Simulation summary

When Li1 Ni3 (Pm-3m, #221) is calculated with MACE-MPA-0 (machine-learned potential), the unit cell volume is 43.92 Å³ and the number of formula units Z is 1.
We ran MACE-MPA-0 (machine-learned potential) on ZrTaNb2N4 (Pmm2) and found that its unit cell volume (8 atoms) is 89.26 Å³.
We ran DFT-PBE on La4 O5 Se1 (C2/m, #12) and found that its unit cell volume is 381.2 Å³ and its number of formula units Z is 2.
When Fe4 H1 P2 Zr1 (P-4n2, #118) is calculated with DFT-r2SCAN, the unit cell volume (Z = 2) is 183.7 Å³ and the volume per atom is 11.48 Å³.
We ran revPBE on Ni2TiIn (Fm-3m) and found that its unit cell volume (Z = 4) is 234.7 Å³ and its volume per atom is 14.67 Å³.
When Cl6 Hg4 Nb1 (P-31m, #162) is calculated with r2SCAN+rVV10, the unit cell volume (Z = 1) is 272.5 Å³ and the volume per atom is 24.77 Å³.
We ran DFT-HSE06 on F6 Nb1 V1 (I4/mmm, #139) and found that its unit cell volume (Z = 2) is 264.5 Å³.
When Ba1 Pt1 Sn1 Zn2 (I4mm, #107) is calculated with HSEsol, the unit cell volume (10 atoms) is 226.7 Å³ and the volume per atom is 22.67 Å³.
When Mg3N2 (R-3) is calculated with DFT-r2SCAN, the unit cell volume (hexagonal axes, 90 atoms) is 1222 Å³.
We ran PET-OMat-S (machine-learned potential) on K2SnHfSe4 (Imma) and found that its unit cell volume is 916.3 Å³ and its number of formula units Z is 4.
When S5 Se5 Sn3 W2 (P3m1, #156) is calculated with rev-vdW-DF2, the unit cell volume (15 atoms) is 337.6 Å³.
When Br2 Ca1 Cd1 (R-3m, #166) is calculated with DFT-r2SCAN (remark: doubtful: two programs disagree under PBEsol), the unit cell volume (hexagonal axes) is 453.9 Å³, the number of formula units Z is 3 and the volume per atom is 37.82 Å³.